Calculated properties

Compound & Symmetry & Method & Result \\
\hline
Ag-Zn compound Ag$_{4}$Zn & C2/m & DFT (r2SCAN) & energy above hull 10 meV/atom; cohesive energy 2.60 eV/atom; states at Fermi level 0.26 per eV per atom; unenhanced Sommerfeld coefficient 3.05 mJ/(mol K²); density 9.92 g/cm³ \\
Sr2Pd4Sn3As & P-4m2 & DFT (r2SCAN) & energy above hull 61 meV/atom; cohesive energy 4.00 eV/atom; states at Fermi level 0.44 per eV per atom; unenhanced Sommerfeld coefficient 10.3 mJ/(mol K²); density 7.56 g/cm³; formation energy with spin-orbit coupling -0.734 eV/atom \\
Cs3SrAs2O6 & P-3m1 & DFT (r2SCAN) & energy above hull 82 meV/atom; cohesive energy 4.13 eV/atom; states at Fermi level 0.40 per eV per atom; unenhanced Sommerfeld coefficient 11.4 mJ/(mol K²); density 4.52 g/cm³ \\
La4AgAl3 & P4/mmm & DFT (r2SCAN) & energy above hull 65 meV/atom; cohesive energy 4.02 eV/atom; states at Fermi level 0.55 per eV per atom; unenhanced Sommerfeld coefficient 10.48 mJ/(mol K²); density 5.59 g/cm³ \\
Ti-Pd-Al compound Ti$_{5}$Pd$_{6}$Al & Cmmm & DFT (r2SCAN) & energy above hull 24 meV/atom; cohesive energy 4.90 eV/atom; states at Fermi level 0.77 per eV per atom; unenhanced Sommerfeld coefficient 21.8 mJ/(mol K²); density 8.19 g/cm³ \\
As$_{4}$TeY$_{5}$ & C2/m & r2SCAN+rVV10 & energy above hull 3 meV/atom; cohesive energy 5.47 eV/atom; states at Fermi level 0.20 per eV per atom; unenhanced Sommerfeld coefficient 4.6 mJ/(mol K²); density 5.73 g/cm³; formation energy with spin-orbit coupling -1.820 eV/atom \\
Mg3Ag2Sn & P4/mmm & DFT (r2SCAN) & energy above hull 55 meV/atom; cohesive energy 2.51 eV/atom; states at Fermi level 0.31 per eV per atom; unenhanced Sommerfeld coefficient 4.44 mJ/(mol K²); density 5.67 g/cm³; formation energy with spin-orbit coupling -0.154 eV/atom \\
lithium iron osmium oxide Li$_{2}$FeOsO$_{6}$ & R3 & r2SCAN+U & energy above hull 27 meV/atom; states at Fermi level 0.18 per eV per atom; unenhanced Sommerfeld coefficient 4.3 mJ/(mol K²); density 6.08 g/cm³; formation energy with spin-orbit coupling -1.649 eV/atom \\
Rh-Zn-Al compound Rh$_{3}$Zn$_{2}$Al & Cmmm & DFT (r2SCAN) & energy above hull 0.0 meV/atom; cohesive energy 4.54 eV/atom; states at Fermi level 0.33 per eV per atom; unenhanced Sommerfeld coefficient 4.62 mJ/(mol K²); density 9.76 g/cm³ \\
Hf-Mn-Ir compound Hf$_{2}$Mn$_{3}$Ir & R$\bar{3}$m & DFT (r2SCAN) & energy above hull 0.0 meV/atom; cohesive energy 5.41 eV/atom; states at Fermi level 0.72 per eV per atom; unenhanced Sommerfeld coefficient 10.26 mJ/(mol K²); density 12.4 g/cm³; formation energy with spin-orbit coupling -0.500 eV/atom \\
Ta-Mo compound TaMo$_{5}$ & Cmmm & DFT (r2SCAN) & energy above hull 7 meV/atom; cohesive energy 6.11 eV/atom; states at Fermi level 0.47 per eV per atom; unenhanced Sommerfeld coefficient 6.60 mJ/(mol K²); density 11.45 g/cm³; formation energy with spin-orbit coupling -0.091 eV/atom \\
YMnCuSi2 & I-4m2 & DFT (r2SCAN) & energy above hull 22 meV/atom; cohesive energy 4.72 eV/atom; states at Fermi level 0.47 per eV per atom; unenhanced Sommerfeld coefficient 5.55 mJ/(mol K²); density 5.38 g/cm³ \\